V(110) contact to single-layer WSe₂ by r2SCAN+rVV10 → unrelaxed work of separation 1.515 J/m², spacing 2.319 Å, work function of the contact 4.936 eV, change of vacuum level on adding the sheet -0.680 eV
monolayer phosphorene on Al(110) by r2SCAN+rVV10 → unrelaxed work of separation 0.940 J/m², spacing 2.49 Å, work function of the contact 4.15 eV
monolayer α-In2Se3 (tetrahedral In down) on Td-WTe2 by r2SCAN+rVV10 → unrelaxed work of separation 0.228 J/m², spacing 3.48 Å, work function of the contact 4.73 eV, change of vacuum level on adding the sheet 1.40 eV
Ti₃C₂Cl₂ contact to single-layer PdSe₂ by r2SCAN+rVV10 → unrelaxed work of separation 0.231 J/m², spacing 3.28 Å, work function of the contact 4.56 eV, change of vacuum level on adding the sheet 0.0914 eV
Sc(0001) contact to single-layer HfS₂ by r2SCAN+rVV10 (remark: the sheet didn't stay whole) → unrelaxed work of separation 2.53 J/m², spacing 1.99 Å, work function of the contact 3.62 eV, change of vacuum level on adding the sheet 1.48 eV
Ti(0001) contact to single-layer BiOCl by r2SCAN+rVV10 (remark: the sheet didn't stay whole) → unrelaxed work of separation 5.324 J/m², spacing 1.793 Å, work function of the contact 4.610 eV, change of vacuum level on adding the sheet 2.509 eV
ZrSiS contact to single-layer PtTe₂ by r2SCAN+rVV10 → unrelaxed work of separation 0.332 J/m², spacing 3.19 Å, work function of the contact 4.79 eV, change of vacuum level on adding the sheet -0.00310 eV
CoSi₂(111) contact to single-layer WS₂ by r2SCAN+rVV10 → unrelaxed work of separation 0.361 J/m², spacing 3.186 Å, work function of the contact 5.230 eV, change of vacuum level on adding the sheet -0.106 eV
V(110) contact to single-layer phosphorene by r2SCAN+rVV10 (remark: the sheet didn't stay whole) → unrelaxed work of separation 5.92 J/m², spacing 1.74 Å, work function of the contact 4.93 eV, change of vacuum level on adding the sheet -0.513 eV
monolayer GaSe on Os(0001) by r2SCAN+rVV10 → unrelaxed work of separation 0.912 J/m², spacing 2.47 Å, work function of the contact 5.46 eV, change of vacuum level on adding the sheet -1.29 eV
monolayer MoTe2 on Nb2CS2 by r2SCAN+rVV10 → unrelaxed work of separation 0.338 J/m², spacing 3.46 Å, work function of the contact 5.96 eV, change of vacuum level on adding the sheet -0.872 eV
monolayer SnS on MoSi2(110) by r2SCAN+rVV10 → unrelaxed work of separation 1.22 J/m², spacing 2.73 Å, work function of the contact 4.17 eV, change of vacuum level on adding the sheet -0.438 eV
Al(110) contact to single-layer arsenene by r2SCAN+rVV10 → unrelaxed work of separation 0.722 J/m², spacing 2.45 Å, work function of the contact 4.117 eV
Ag(110) contact to single-layer ZrS₃ by r2SCAN+rVV10 → unrelaxed work of separation 0.702 J/m², spacing 2.474 Å, work function of the contact 4.161 eV, change of vacuum level on adding the sheet 0.532 eV
AuIn₂(111) contact to single-layer MoTe₂ by r2SCAN+rVV10 → unrelaxed work of separation 0.469 J/m², spacing 2.97 Å, work function of the contact 4.21 eV, change of vacuum level on adding the sheet 0.0250 eV
AuIn₂(111) contact to single-layer WS₂ by r2SCAN+rVV10 → unrelaxed work of separation 0.409 J/m², spacing 2.856 Å, work function of the contact 4.210 eV, change of vacuum level on adding the sheet 0.193 eV